TPSS predicts that Zr₂CuB₂ [Cmmm] (remark: doubtful: it includes the strain energy of another functional's geometry) has an energy of formation of -0.6 eV/atom. full matrix elements in PBEsol, on HSE06's bands gives zinc-blende ZnTe (carriers: both) an electron mobility from full matrix elements of 1200 cm²/(V s) and a hole mobility from full matrix elements of 140 cm²/(V s). r²SCAN gives the (0001) surface of epsilon-Fe2N [P-31m] (ending in half a plane of N over 3 Fe) an outer atoms move out from slab middle (N) of -0.27 Å. r²SCAN gives La2RuAg [Amm2] a colour CIELAB (L*) of 79, a colour CIELAB (a*) of 0.00, a colour CIELAB (b*) of 3 and a colour CIELAB (C*) of 3. r²SCAN gives BaCaF₅ [Pmmm] a mean Bader basin volume (Ba) of 22.0 Å³, a mean Bader basin volume (Ca) of 11.4 Å³ and a mean Bader basin volume (F) of 13.7 Å³. r2SCAN+rVV10 gives K2EuSiSe5 [P21/c] an energy of formation of -1.3 eV/atom. r²SCAN gives Co₅RhS₈ [F4̄3m] a net moment of 0.0 μB/atom. band alignment in G0W0 (on r2SCAN's bands) predicts that the ordered ZnSe₀.₂S₀.₈ (210) surface [I4̄] has a surface ionisation energy by G0W0 at the most stable face of 7.25 eV.